Computed values

Crystal  Symmetry  Case  Theory  Remark  Energy relative to the I4/mmm order [meV/atom]
orthorhombic NiAu$_2$  Cmmm  Amm2 configuration  WC  doubtful: it includes the strain energy of another functional's geometry  38.73
orthorhombic Ti$_6$MoCu  Cmmm  -  EAM (force field)  -  -24.91